First-principles data

At the SevenNet-0 (machine-learned potential) level, monoclinic HfTa2V4N7 (C2/m, monoclinic) shows a unit-cell volume of 280.5 Å³ and a number of atoms in the cell of 28.